First-principles data

| Formula | Symmetry | Theory | Result |
|---|---|---|---|
| Ag6InSb | Pmm2 | DFT (r2SCAN) | elastic constant (C11) 135 GPa; elastic constant (C12) 71.0 GPa; elastic constant (C13) 72.9 GPa; elastic constant (C22) 117 GPa; elastic constant (C23) 74.1 GPa; elastic constant (C33) 109 GPa |
| orthorhombic Ba2GeSi | Amm2 | DFT (r2SCAN) | elastic constant (C11) 67.1 GPa; elastic constant (C12) 17.0 GPa; elastic constant (C13) 14.8 GPa; elastic constant (C22) 70.5 GPa; elastic constant (C23) 26.7 GPa; elastic constant (C33) 52.1 GPa |
| triclinic La4CuMn3O12 | P-1 | r2SCAN+U | elastic constant (C44) 72.6 GPa; elastic constant (C55) 82.2 GPa; elastic constant (C66) 51.3 GPa; elastic constant (C14) 2.9 GPa; elastic constant (C15) -2.8 GPa; elastic constant (C16) 1.4 GPa |
| hexagonal VMnIr6 | P-6m2 | DFT (r2SCAN) | elastic constant (C11) 572 GPa; elastic constant (C12) 190 GPa; elastic constant (C13) 179 GPa; elastic constant (C33) 601 GPa; elastic constant (C44) 124 GPa |
| orthorhombic LiEuPSe4 | Ama2 | PBEsol+U | elastic constant (C44) 13.4 GPa; elastic constant (C55) 16.5 GPa; elastic constant (C66) 15.4 GPa |
| cubic LaPt3S4 | Pm-3n | DFT (r2SCAN) | elastic constant (C11) 176 GPa; elastic constant (C12) 100 GPa; elastic constant (C44) 42.5 GPa |
| KSmP2S7 | P21/c | DFT (r2SCAN) | elastic constant (C11) 34.6 GPa; elastic constant (C12) 13.9 GPa; elastic constant (C13) 12.5 GPa; elastic constant (C22) 33.8 GPa; elastic constant (C23) 14.8 GPa; elastic constant (C33) 63.9 GPa |
| monoclinic La4Al2O9 | P21/c | DFT (r2SCAN) | elastic constant (C44) 59.6 GPa; elastic constant (C55) 52.2 GPa; elastic constant (C66) 62.9 GPa; elastic constant (C15) 3.6 GPa; elastic constant (C25) -1.4 GPa; elastic constant (C35) 1.6 GPa |
| FeAsSe | P21 | DFT (r2SCAN) | elastic constant (C44) 106 GPa; elastic constant (C55) 94.1 GPa; elastic constant (C66) 118 GPa; elastic constant (C15) 5.5 GPa; elastic constant (C25) -10.4 GPa; elastic constant (C35) -29.0 GPa |
| monoclinic Cu3V(PO4)4 | Pm | DFT (r2SCAN) | elastic constant (C44) 47.1 GPa; elastic constant (C55) 50.5 GPa; elastic constant (C66) 22.3 GPa; elastic constant (C15) 4.3 GPa; elastic constant (C25) -1.0 GPa; elastic constant (C35) 19.3 GPa |
| orthorhombic Mg3Ta2O8 | Cmce | DFT (r2SCAN) | elastic constant (C44) 57.0 GPa; elastic constant (C55) 83.7 GPa; elastic constant (C66) 48.8 GPa |
| orthorhombic ZrSnSe4 | Imm2 | r2SCAN+rVV10 | elastic constant (C11) 97.9 GPa; elastic constant (C12) 18.0 GPa; elastic constant (C13) 13.4 GPa; elastic constant (C22) 85.1 GPa; elastic constant (C23) 11.1 GPa; elastic constant (C33) 31.4 GPa |
| monoclinic LaAgTe2 | P21/c | r2SCAN+rVV10 | elastic constant (C46) 0.2 GPa |
| trigonal SrZn2P2 | P-3m1 | DFT (r2SCAN) | elastic constant (C11) 146 GPa; elastic constant (C12) 33.0 GPa; elastic constant (C13) 34.9 GPa; elastic constant (C33) 134 GPa; elastic constant (C44) 38.7 GPa; elastic constant (C14) 8.2 GPa |
| tetragonal C10H4Cl8N2Zn | P42nm | r2SCAN+rVV10 | elastic constant (C11) 18.1 GPa; elastic constant (C12) 7.9 GPa; elastic constant (C13) 13.8 GPa; elastic constant (C33) 20.9 GPa; elastic constant (C44) 12.3 GPa; elastic constant (C66) 7.9 GPa |
| ZrTiAu6 | C2/m | DFT (r2SCAN) | elastic constant (C11) 220 GPa; elastic constant (C12) 144 GPa; elastic constant (C13) 105 GPa; elastic constant (C22) 195 GPa; elastic constant (C23) 133 GPa; elastic constant (C33) 231 GPa |
| monoclinic strontium metavanadate | C2/m | DFT (r2SCAN) | elastic constant (C44) 56.5 GPa; elastic constant (C55) 38.5 GPa; elastic constant (C66) 16.1 GPa; elastic constant (C15) -20.0 GPa; elastic constant (C25) 0.2 GPa; elastic constant (C35) -22.1 GPa |
| monoclinic Nd2BC | C2/m | r2SCAN+rVV10 | elastic constant (C46) 0.5 GPa |
| Cs4Fe2S5 | P-1 | r2SCAN+rVV10 | elastic constant (C45) 1.6 GPa; elastic constant (C46) -4.0 GPa; elastic constant (C56) 0.5 GPa |
| monoclinic Ca3Pt2Ge4 | C2/m | DFT (r2SCAN) | elastic constant (C44) 32.1 GPa; elastic constant (C55) 40.0 GPa; elastic constant (C66) 41.1 GPa; elastic constant (C15) 4.0 GPa; elastic constant (C25) -14.2 GPa; elastic constant (C35) -16.7 GPa |
| orthorhombic ScHfSi2 | Amm2 | DFT (r2SCAN) | elastic constant (C11) 249 GPa; elastic constant (C12) 103 GPa; elastic constant (C13) 46.6 GPa; elastic constant (C22) 211 GPa; elastic constant (C23) 63.4 GPa; elastic constant (C33) 306 GPa |
| rhombohedral Nb2CuAl3 | R-3m | DFT (r2SCAN) | elastic constant (C11) 326 GPa; elastic constant (C12) 68.6 GPa; elastic constant (C13) 82.2 GPa; elastic constant (C33) 351 GPa; elastic constant (C44) 124 GPa; elastic constant (C14) -5.1 GPa |
| Nb2PtSe2S4 | C2/m | r2SCAN+rVV10 | elastic constant (C46) -2.5 GPa |
| orthorhombic MnRuAl12 | Amm2 | DFT (r2SCAN) | elastic constant (C44) 79.6 GPa; elastic constant (C55) 69.7 GPa |